Computed values

crystal	space group	functional	result
BaNa2O	No. 139	r2SCAN	cell volume 1169 Å³; number of formula units Z 10
C8H6Te2	No. 14	r2SCAN+rVV10	cell volume 426.2 Å³; number of formula units Z 2
As4IKO6	No. 191	vdW-DF3-opt2	cell volume (12 atoms) 223.6 Å³
tetragonal cerium dicarbide	No. 139	PBE	cell volume 89.82 Å³; number of atoms in the cell 6
CaMgF4	Cmc21	r2SCAN	cell volume 295.9 Å³; number of atoms in the cell 24
Co2Mo	No. 63	r2SCAN+rVV10+SOC	cell volume 140.0 Å³; number of atoms in the cell 12; volume per atom 11.67 Å³
MgTe8Zn7	No. 216	r2SCAN+rVV10	cell volume 1841 Å³; number of formula units Z 4
Sc3InS6	R3	HSE06	cell volume (hexagonal axes, Z = 3) 641.1 Å³; volume per atom 21.37 Å³
HfRh2Sc	No. 225	PBEsol	cell volume 264.9 Å³; number of formula units Z 4
KrO6Si3	No. 141	r2SCAN	cell volume (40 atoms) 622.0 Å³
AsBrSe	No. 160	HSE06+D3(BJ)	cell volume (hexagonal axes, 9 atoms) 222.2 Å³; volume per atom 24.69 Å³
PdSe2 (palladium diselenide)	No. 15	HSEsol	cell volume (Z = 4) 242.0 Å³
AgCl6CoCs2	No. 164	SevenNet-l3i5+D3(BJ) (machine-learned potential)	cell volume 274.8 Å³; number of formula units Z 1
BrISn	No. 62	rVV10	cell volume 416.4 Å³; number of formula units Z 4
Mo2O2ICl7	P1	rev-vdW-DF2	cell volume 288.6 Å³; number of formula units Z 1; volume per atom 24.05 Å³
AgBC4N4	P-43m	r2SCAN+D3(BJ)-ATM	cell volume (Z = 1) 187.6 Å³; volume per atom 18.76 Å³
B16HfW15	No. 5	r2SCAN	cell volume (Z = 2) 668.8 Å³
Bi2GaNiO6	No. 146	r2SCAN+U	cell volume (hexagonal axes, 30 atoms) 366.6 Å³
SrInCuS2Se	Cmcm	r2SCAN	cell volume (24 atoms) 530.9 Å³; volume per atom 22.12 Å³
ilmenite cadmium metastannate	-	PBE	cell volume (hexagonal axes, Z = 6) 408.4 Å³
Pb2Se3Sn2Te	No. 123	PBEsol	cell volume 230.4 Å³; number of formula units Z 1
HgMg2Se4Zn	No. 121	r2SCAN	cell volume (16 atoms) 417.4 Å³
In2Ga3Al2P7	R3m	PET-OMat-S (machine-learned potential)	cell volume (hexagonal axes) 940.5 Å³; number of formula units Z 3
Ta2CuAs4	P-4m2	r2SCAN	cell volume (Z = 1) 121.7 Å³
AsBiO6Sc2	No. 160	MS-B86bl	cell volume (hexagonal axes, 30 atoms) 460.0 Å³; volume per atom 15.33 Å³
Bi2Te3-type indium sesquitelluride	-	r2SCAN+rVV10	cell volume (hexagonal axes, 15 atoms) 464.1 Å³; volume per atom 30.94 Å³
TiVO4	I-4m2	r2SCAN	cell volume 133.1 Å³; number of formula units Z 2
Ni2Si2V	No. 139	PBEsol	cell volume (10 atoms) 121.3 Å³; volume per atom 12.13 Å³
FeMn2Ni6Pd2Pt	No. 1	r2SCAN	cell volume 149.0 Å³; number of formula units Z 1; volume per atom 12.42 Å³
Pr2SiN3	Cmce	r2SCAN	cell volume 699.8 Å³; number of formula units Z 8
rock-salt CaO	Fm-3m	RPBE	cell volume (Z = 4) 116.9 Å³
KLiMgO2	No. 12	r2SCAN	cell volume (Z = 4) 258.6 Å³; volume per atom 12.93 Å³